DFT results

Calculations on Pt2As2O7 in Fd-3m with DFT (r2SCAN) yield an electrons per atom (filled shells, O 2p) of 4.8 and a band centre from the valence band top (filled shells, O 2p) of -4.76 eV.